Simulation summary

## Ba4Hf3SnO12 (space group P4/mmm)
HSE06+BSE results
refractive index at 589 nm with excitons: 2.156

## CaAgRhH6 (space group F-43m), +0.75% uniaxial deformation along [001]
HSE06+BSE results
refractive index at 589 nm with excitons: 2.474